Simulation summary

When the (001) facet of D022 NbNi3 (no spin) is calculated with r²SCAN, the surface energy is 2.61 J/m².
When the (112) facet of β-tin germanium (I41/amd) is calculated with r²SCAN (remark: perhaps lowered by a distortion), the surface energy is 0.46 J/m². In the lab, Ge (Fd-3m) shows a surface energy of 1.06 J/m² ({111} implied).
When the (10-11) facet of lithium iron(III) oxide (LiFeO2) (P63mc) is calculated with r²SCAN (remark: may be polar), the surface energy is 1.12 J/m².
When the (13-1) facet of Cd1 P1 Sb1 (C2) is calculated with r2SCAN+rVV10 (remark: perhaps lowered by a distortion), the surface energy is 0.63 J/m².
We ran r²SCAN on the (001) facet of Cu3 S5 Sc2 Tl1 (Cmcm) and found that its surface energy is 0.43 J/m².
We ran r²SCAN on the (100) surface of BaAg2SiS2Te2 (C2) (10.7 Å film) and found that its surface energy is 0.23 J/m².
We ran r²SCAN on the (112) surface of SmAgAs2 (P4/nmm) (ending in As over Sm) and found that its surface energy is 0.86 J/m².
When the (010) surface of Ag2HgGeSeTe3 (Cm) (13.3 Å film) is calculated with r²SCAN, the surface energy is 0.32 J/m².